Calculated properties

YZrB4 (11-24) [P6/mmm, no. 191] by r²SCAN -> specific surface energy 2.58 J m-2
HgCdS2 [Pna21], S vacancy, site 4a at 0.08 0.62 0.63, in the growth that favours it most by r2SCAN+rVV10 with HSE06 band edges (remark: further charges may be stable) -> formation energy for EF in the middle of the band gap 1.21 eV
amorphous 35.2Ta2O5·59.2TiO2·5.6Nb2O5 by r2SCAN+rVV10 (remark: a learned potential made the glass) -> Cahill–Pohl κ_min at room temperature 0.88 W m⁻¹ K⁻¹, high-temperature limit of the Cahill-Pohl minimum thermal conductivity 0.96 W m⁻¹ K⁻¹, vL 4.66 km s⁻¹, transverse speed of sound 2.47 km s⁻¹
K3Na3ScBr8 [R-3m, no. 166] by r2SCAN+rVV10 -> calculated Eg (direct) 0.70 eV
Co5Ir4 [I4/mmm, no. 139] by r²SCAN (remark: metallic, and in good metals electrons carry most of the heat) -> K/G 2.14, longitudinal elastic wave velocity (vl) 5.25 km s⁻¹, shear wave velocity 2.81 km s⁻¹, average acoustic velocity 3.14 km s⁻¹, Debye temp. 403 K, minimum lattice thermal conductivity 1.1 W m⁻¹ K⁻¹
spinel CdAl2O4 by r²SCAN -> unit cell dimension a 8.376 Å, crystal density 5.208 g/cm^3, mean nearest-neighbour distance 1.964 Å, average distance from Al to its 6 nearest neighbors 1.940 Å
C12H24N3O12Tb [R3, no. 146] by r2SCAN+rVV10 shifted to the HSE06 gap (remark: 4f levels left out) -> photon energy at which the direct absorption coefficient reaches 1 μm⁻¹ 6.71 eV, calculated energy difference ΔE (absorption onset minus band gap) 0.08 eV, photon energy at which the direct absorption coefficient reaches 10 μm⁻¹ 6.76 eV, optical absorption coefficient for vertical transitions at a wavelength of 589 nm 0.00 per μm, theoretical maximum power conversion efficiency of a 0.5 μm thick solar cell from direct absorption 0.0 %
ScAsS [P4/nmm, no. 129] by r²SCAN -> crystal density 4.62 g/cm^3
BaTeO3 [P21/m, no. 11], O-site vacancy, on the 2e position, fractional coordinates 0.85, 0.25, 0.89 by r2SCAN with HSE06 band edges -> ZPL energy for hole capture by the +1 charge state 2.09 eV, relaxation energy E_rel (hole capture, initial charge +1) 2.00 eV, mean phonon energy of the q → q + 1 hole-capture transition with q = +1 23 meV, HR factor S, lower limit (h⁺ capture, charge state +1) 88.6, ΔEb (classical, nonradiative hole capture, q = +1) 0.00 eV
Sr2InTaO6 [C2/m, no. 12], Co substituting for Ta, growth conditions giving the lowest defect formation energy by r2SCAN with HSE06 band edges -> defect formation energy at the valence band maximum (q = 0) 1.75 eV, defect formation energy at the valence band maximum (q = -1) 3.44 eV, defect formation energy at the valence band maximum (q = -2) 6.01 eV
RuGa2 [Fddd, no. 70], under 4.5 GPa pressure by rev-vdW-DF2 -> lowest zone-center optical phonon frequency (negative if imaginary) 92.56 cm⁻¹
Ti2MnIr [P4/mmm, no. 123] by r²SCAN -> density of states at the Fermi level with spin-orbit coupling 0.20 per eV per atom, cohesive energy including spin-orbit coupling 5.37 eV atom⁻¹
monoclinic HfO2, defect pair of S substituting for O and Sn substituting for Hf by HSE06 (remark: S_O–Sn_Hf(+8) has rearranged away from the named sites; the host may rearrange around S_O–Sn_Hf(+8); S_O–Sn_Hf(+8) may not be converged; S_O(+8) may not be converged; a level of S_O–Sn_Hf may be missing) -> binding energy Eb (positive if bound) for Fermi level at the host's own trapped hole's level -0.01 eV
Rb3CePu2Te6 [C2/m] by r2SCAN+rVV10 shifted to the HSE06 gap -> calculated energy difference ΔE (absorption onset minus band gap) 0.60 eV, photon energy at which the direct absorption coefficient reaches 10 μm⁻¹ 3.29 eV, optical absorption coefficient for vertical transitions at a wavelength of 589 nm 0.00 per μm, theoretical maximum power conversion efficiency of a 0.5 μm thick solar cell from direct absorption 7.9 %
Ba2LaSbO6 [R-3, no. 148], biaxial ε∥ = -0.5%, (0001) plane by rSCAN -> mean atomic volume 16.0 Å3/atom
Rh2Zn3Ga2 [C2/m, no. 12] by r²SCAN -> Rh 4d projected DOS at the Fermi level (states/eV per Rh atom) 0.37, Zn 3d projected DOS at the Fermi level (states/eV per Zn atom) 0.008, Ga 4s projected DOS at the Fermi level (states/eV per Ga atom) 0.070, Ga 4p projected DOS at the Fermi level (states/eV per Ga atom) 0.24